Computed values

Formula & Space group & Functional & Result \\
\hline
YCo2Al9 & P6/mmm, No. 191 & r²SCAN & bare conduction-electron plasma energy E_p 3.04 eV; position of the lowest plasmon resonance 15.71 eV; plasmonic FOM (−Re ε/Im ε) at 633 nm 0.04; α_s (opaque sample) 40 %; daylight transmittance of a 10 nm film 16 %; hyperbolic window width 0.00 eV \\
Y4MgRh2Cu & P4/mmm, No. 123 & r²SCAN & bare conduction-electron plasma energy E_p 4.50 eV; minimum Drude plasma frequency over polarization directions 4.45 eV; position of the lowest plasmon resonance 11.71 eV; α_s (opaque sample) 44 %; daylight transmittance of a 10 nm film 42 %; hyperbolic window width 0.00 eV \\